{"compound": "Li3Mg8Ag intermetallic", "space_group": "C2/m", "method": "phonons alone in r²SCAN, at 300 K", "electron mean free path λ at 300 K (r2SCAN, with any SOC correction) [nm]": 23.3, "ρ_ph(300 K) from r2SCAN with any SOC correction [μΩ cm]": 5.65}